Computed values

At the SCAN+rVV10 level, Ga3AlPAs3 (P3m1) shows an average volume per atom of 22 Å³ per atom.

According to r2SCAN meta-GGA, cubic Ca6Al2NF (Fm-3m, No. 225) has a d ln M/d ln V of 0.20.

According to r2SCAN meta-GGA, cubic potassium thallium copper fluoride (KTlCu2F6) (Fm-3m, No. 225) has a theoretical Eg (with SOC) of 0.00 eV.

According to r2SCAN meta-GGA, corundum-type indium(III) oxide (R-3c, No. 167) (temp. 600 K) has a cutoff frequency for 50% of the phonon heat transport of 59 cm-1 and a cutoff frequency for 90% of the phonon heat transport of 173 cm-1.

At the r2SCAN meta-GGA level, SrLa2MgCo (P4/mmm) shows a worst-axis ρ0λ of 31.1 ×10⁻¹⁶ Ω m².

According to the study of doping limits (r2SCAN, against HSE06's band edges), tetragonal Cu2S (copper(I) sulfide) (P43212, No. 96) has an upper limit of the Fermi level under n-type doping, measured down from the CBM of 0.64 eV, a p-type dopability limit above the valence band edge of -0.16 eV and a lower of the n-type and p-type doping limits of -0.16 eV.

At the r2SCAN meta-GGA level, Sr2Mg3 (Cmce) shows an unscreened free-carrier plasma energy ħω_p of 3.59 eV, a lowest of the three principal unscreened plasma energies of 2.84 eV, a ħω of the lowest plasmon of 8.95 eV, a −ε′/ε″ (633 nm) of 1.8, a total solar absorptance of an opaque surface of 25 % and a visible light transmittance of a 10 nm film of 52 %.

According to HSE06 hybrid DFT, a La–Mg defect pair (La_Hf–Mg_Hf) in ordered Hf0.5Zr0.5O2 (Pc, No. 7) (ordered alloy) (remark: the host may rearrange around Mg_Hf(0)) has a complex binding energy for neutral defects (positive if bound) of 1.37 eV.

At the r2SCAN+rVV10 level, triclinic C10H14N3O8P (P-1, No. 2) shows a VB1–VB2 splitting of 0.02 eV.

At the r2SCAN meta-GGA level, trigonal PdRhTeO6 (P-31c, No. 163) shows a modulus of elasticity in shear of 52.7 GPa, a Young's modulus (Y) of 142 GPa, a Poisson's ratio of 0.35, a density ρ of 7.06 g cm⁻³ and a hydrostatic bulk modulus of 145 GPa.

According to r2SCAN+U, monoclinic lanthanum zinc vanadium oxide (La2ZnVO6) (P21/c, No. 14) has an energy above the convex hull of 1 meV per atom and a density ρ of 6.69 g cm⁻³.

According to r2SCAN+rVV10, hexagonal Tm(10-11) grown on hexagonal Ru(10-11), fit 3 has an ideal work of separation of 4.44 J/m^2, a shortest nearest-neighbor distance across the interface of 2.47 Å and an interfacial contact potential of -1.63 eV.